Simulation summary

[PBEsol] kesterite Cu2ZnGeS4: median energy of optical transitions = 3.968 eV
[r²SCAN] monoclinic Hg3ZnS3Te in Pm, monoclinic: median energy of optical transitions = 3.644 eV
[PBEsol] Mg2ZnAs2 in P3m1: median energy of optical transitions = 3.340 eV
[GW (G0W0@r2SCAN)] M'-YTaO4 in P2/c, monoclinic: median energy of optical transitions = 10.90 eV
[r²SCAN] rhombohedral BiAlCl6 (bismuth aluminum chloride) in R-3, rhombohedral: median energy of optical transitions = 6.840 eV
[r2SCAN-L] monoclinic SrGe3Te4 in Pm, monoclinic, in the unit cell of BaGe3Te4: median energy of optical transitions = 2.722 eV
[M11] trigonal Yb6O6SeS2 in P-31m, trigonal: median energy of optical transitions = 13.43 eV